Simulation summary

r²SCAN+rVV10 gives Ge₂As₂S₂Te₃ (R3m) a lowest optical phonon at the zone centre (negative if imaginary) of -92.03 cm⁻¹. r²SCAN, for the best-conducting or the mean polarisation gives tantalum diselenide (R3̄m) (remark: above a zero of ε1 at 2.40 eV that is too damped to count) an energy of the lowest plasmon for the best-conducting or the mean polarisation of 9.10 eV. r²SCAN+rVV10 with HSE06 band edges predicts that cubic YB₁₂ (100) on top of cubic C (110), coincidence cell 2 (remark: this method failed a lab check: a barrier's change between two metals on one substrate) has an electron barrier of 4.12 eV and a hole barrier of 1.18 eV. r²SCAN+U predicts that the (010) surface of Ni3Mo2O8(SeO3) (P-1) (ending in half a plane of O over Se) has an outer atoms move out from slab middle (O) of 0.03 Å.